Formula & Symmetry & Functional & Result \\
\hline
Ti$_2$Ta$_2$Nb$_2$C$_3$ & C2/m & r2SCAN meta-GGA & unit cell volume (Z = 2) 246.6 Å³ \\
selenium oxydifluoride & Pca2$_1$ & rVV10 & unit cell volume (16 atoms) 251.7 Å³; volume per atom 15.73 Å³ \\
Ba$_2$LaSbO$_6$ & R-3 & MACE-MPA-0+D3(BJ) (machine-learned potential) & unit cell volume (hexagonal axes) 488.6 Å³; number of atoms in the cell 30; volume per atom 16.29 Å³ \\
CdSn3Se2Te2 & R3m & SCAN & unit cell volume (hexagonal axes) 692.4 Å³; number of formula units Z 3 \\